According to r²SCAN+U, RbV(SO4)2 [R-3] (300 K) has a median speed (heat carriers along the worst direction) of 1.6 km/s and a median lifetime (heat carriers along the worst direction) of 5.7 ps.

According to vdW-DF-cx, InBiCl6 [P312] has a hole mass (harmonic mean over directions) of 2.634 m_e, a shear modulus (Hill average) of 4.82 GPa, a Young's modulus (Hill average) of 12.56 GPa, an elastic constant C11 of 27.12 GPa and an elastic constant C12 of 14.62 GPa.

At the r²SCAN+rVV10 level, TaNiS5 [Cmcm] (at 300 K) shows a frequency below which heat is carried (50%) of 56 cm-1 and a frequency below which heat is carried (90%) of 141 cm-1.

According to hybrid DFT (HSE06), Zr3SSeTe4 [P3m1] (+1% biaxial strain in the (0001) plane) has a theoretical band gap of 0.00 eV.